First-principles data

r²SCAN+rVV10 run on Ta-La-Hf-O glass (cation ratio Ta:La:Hf = 50:35:15) (remark: a learned potential made the glass) finished: density = 7.599 g/cm³, Young's modulus = 104.026 GPa, mean number of nearest neighbours around a cation = 6.495, mean nearest-neighbour bond distance = 2.219 Å, formation energy = -3.426 eV/atom